First-principles data

RbPt2S3 (R-3m, rhombohedral), electrons
functional: r2SCAN with spin–orbit coupling
highest power factor over relaxation time (300 K): 12 ×10¹⁰ W/(m K² s)
highest power factor over relaxation time (600 K): 30 ×10¹⁰ W/(m K² s)
highest power factor over relaxation time (900 K): 42 ×10¹⁰ W/(m K² s)

K3VO(CO3)(O2)2 (Cm), electrons
functional: r2SCAN with spin–orbit coupling
remark: The electrons are so heavy that they may hop rather than move in bands, which the calculation assumes
highest power factor over relaxation time (300 K): 3.9 ×10¹⁰ W/(m K² s)
highest power factor over relaxation time (600 K): 2.7 ×10¹⁰ W/(m K² s)
highest power factor over relaxation time (900 K): 2.0 ×10¹⁰ W/(m K² s)

YInO3 (R-3c), holes
functional: HSE06 with spin–orbit coupling
highest power factor over relaxation time (300 K): 33 ×10¹⁰ W/(m K² s)
highest power factor over relaxation time (600 K): 59 ×10¹⁰ W/(m K² s)
highest power factor over relaxation time (900 K): 70 ×10¹⁰ W/(m K² s)

SrSi2B2O8 (Pnma), electrons
functional: HSE06 with spin–orbit coupling
highest power factor over relaxation time (300 K): 3.0 ×10¹⁰ W/(m K² s)
highest power factor over relaxation time (600 K): 8.2 ×10¹⁰ W/(m K² s)
highest power factor over relaxation time (900 K): 15 ×10¹⁰ W/(m K² s)

stannite-type Cu2MgSnS4, holes
functional: HSE06 with spin–orbit coupling
highest power factor over relaxation time (300 K): 18 ×10¹⁰ W/(m K² s)
highest power factor over relaxation time (600 K): 49 ×10¹⁰ W/(m K² s)
highest power factor over relaxation time (900 K): 80 ×10¹⁰ W/(m K² s)

BaRh2Si9 (C2/c), electrons
functional: HSE06 with spin–orbit coupling
highest power factor over relaxation time (300 K): 5.6 ×10¹⁰ W/(m K² s)
highest power factor over relaxation time (600 K): 14 ×10¹⁰ W/(m K² s)
highest power factor over relaxation time (900 K): 20 ×10¹⁰ W/(m K² s)

double perovskite Ba2LuSbO6, electrons
functional: HSE06 with spin–orbit coupling
highest power factor over relaxation time (with a coefficient of at least 100 microvolt per K, 900 K): 12 ×10¹⁰ W/(m K² s)

orthorhombic Y2TiO5, holes
functional: HSE06 with spin–orbit coupling
highest power factor over relaxation time (300 K): 19 ×10¹⁰ W/(m K² s)
highest power factor over relaxation time (600 K): 23 ×10¹⁰ W/(m K² s)

BaHfSi3O9 (P-6c2, hexagonal), electrons
functional: HSE06 with spin–orbit coupling
highest power factor over relaxation time (with a coefficient of at least 100 microvolt per K, 300 K): 3.2 ×10¹⁰ W/(m K² s)
highest power factor over relaxation time (with a coefficient of at least 100 microvolt per K, 600 K): 17 ×10¹⁰ W/(m K² s)

Cu2CdSnSeS3 (Cm, monoclinic), holes
functional: HSE06 with spin–orbit coupling
highest power factor over relaxation time (300 K): 15 ×10¹⁰ W/(m K² s)
highest power factor over relaxation time (600 K): 41 ×10¹⁰ W/(m K² s)
highest power factor over relaxation time (900 K): 70 ×10¹⁰ W/(m K² s)

cubic LiZnSb, holes
functional: HSE06 with spin–orbit coupling
highest power factor over relaxation time (with a coefficient of at least 100 microvolt per K, 600 K): 14 ×10¹⁰ W/(m K² s)
highest power factor over relaxation time (with a coefficient of at least 100 microvolt per K, 900 K): 30 ×10¹⁰ W/(m K² s)

Hg2GeO4 (Fddd), electrons
functional: r2SCAN with spin–orbit coupling
highest power factor over relaxation time (300 K): 3.2 ×10¹⁰ W/(m K² s)
highest power factor over relaxation time (600 K): 8.7 ×10¹⁰ W/(m K² s)
highest power factor over relaxation time (900 K): 16 ×10¹⁰ W/(m K² s)